Calculated properties

formula & space group & theory & remark & result \\
\hline
MgSiAs$_{2}$ (magnesium silicon arsenide) & Pmc2$_{1}$, orthorhombic & r2SCAN & - & magnetic moment 0.00 μB/formula unit \\
Nb$_{2}$TiVSe$_{8}$ & C2/m, monoclinic & r2SCAN & another spin order may be lower & net magnetic moment 2.66 μB per formula unit \\
Rb3VBr3Cl2 & P63/mcm & r2SCAN+U & - & total magnetic moment 0.00 μB per formula unit \\
Cs$_{4}$IrSO$_{3}$ & Cm, monoclinic & HSE06 & another spin order may be lower & total spin moment per formula unit 1.00 μB \\
Sc$_{6}$Mg$_{5}$Ga & Cmmm, orthorhombic & r2SCAN & - & net moment 0.99 μB/formula unit \\
Ti$_{2}$Pd$_{9}$Sb & P4/mmm, tetragonal & r2SCAN & - & total spin moment 0.00 μB per formula unit \\
KTeOF3 & P42/n & r2SCAN & - & M$_{tot}$ 0.00 μB per formula unit \\
RbAuTe & P63/mmc & r2SCAN+rVV10 & - & magnetic moment 0.00 μB/formula unit \\
Rh$_{7}$Ge & Fm-3m, cubic & r2SCAN & - & magnetic moment 0.00 μB per formula unit \\
NaNiO$_{2}$ (sodium nickel oxide) & P2$_{1}$/c, monoclinic & r2SCAN+rVV10 & other calculations of this phase find no net moment & magnetic moment per formula unit 1.0 μB \\
Na(NH$_{3}$)I & Cc, monoclinic & rev-vdW-DF2 & - & magnetic moment 0.00 μB/formula unit \\
Ag$_{5}$CrNi$_{4}$O$_{10}$ & P-1, triclinic & r2SCAN & another spin order may be lower & magnetic moment 9.0 μB/formula unit \\
CaIrPtB2 & F222 & r2SCAN & - & net moment 0.00 μB/formula unit \\
MnNiCu$_{2}$ & I4/mmm, tetragonal & HSE06 & - & magnetic moment 4.84 μB/formula unit \\
Ti$_{2}$NiP$_{2}$ & Pmn2$_{1}$, orthorhombic & PBEsol & - & total spin moment 0.00 μB per formula unit \\
HfGeTe4 & Cmc21 & vdW-DF-cx & - & magnetic moment per formula unit 0.00 μB \\